{"compound": "ZnAlB", "space_group": "P-3m1, No. 164", "method": "DFT-r2SCAN", "C_abs/V of a small sphere in water (400–700 nm) [μm²/μm³]": 6.7, "C_abs/V of a small sphere in water (700–1350 nm) [μm²/μm³]": 2.2}
{"compound": "TaNbRhCu", "space_group": "Pmmm", "method": "DFT-r2SCAN", "C_abs/V of a small sphere in water (400–700 nm) [μm²/μm³]": 15, "C_abs/V of a small sphere in water (700–1350 nm) [μm²/μm³]": 3.5}
{"compound": "Ba2Pd4AgGe3", "space_group": "P-4m2", "method": "DFT-r2SCAN", "C_abs/V of a small sphere in water (400–700 nm) [μm²/μm³]": 29, "C_abs/V of a small sphere in water (700–1350 nm) [μm²/μm³]": 7.2}
{"compound": "NiTh5Se4", "space_group": "I4/m, No. 87", "method": "r2SCAN+rVV10", "C_abs/V of a small sphere in water (400–700 nm) [μm²/μm³]": 26, "C_abs/V of a small sphere in water (700–1350 nm) [μm²/μm³]": 6.7}
{"compound": "La3Y3MgS8", "space_group": "R-3m, No. 166", "method": "DFT-r2SCAN", "C_abs/V of a small sphere in water (400–700 nm) [μm²/μm³]": 16, "C_abs/V of a small sphere in water (700–1350 nm) [μm²/μm³]": 31}
{"compound": "Mg3Zn8Sn", "space_group": "P3m1, No. 156", "method": "DFT-r2SCAN", "C_abs/V of a small sphere in water (400–700 nm) [μm²/μm³]": 5.1, "C_abs/V of a small sphere in water (700–1350 nm) [μm²/μm³]": 1.6}
{"compound": "Co7Zn", "space_group": "Fm-3m, No. 225", "method": "DFT-r2SCAN", "C_abs/V of a small sphere in water (400–700 nm) [μm²/μm³]": 17, "C_abs/V of a small sphere in water (700–1350 nm) [μm²/μm³]": 3.6}
{"compound": "Ba2CaAg3Sn4", "space_group": "P-4m2, No. 115", "method": "DFT-r2SCAN", "C_abs/V of a small sphere in water (400–700 nm) [μm²/μm³]": 23, "C_abs/V of a small sphere in water (700–1350 nm) [μm²/μm³]": 8.1}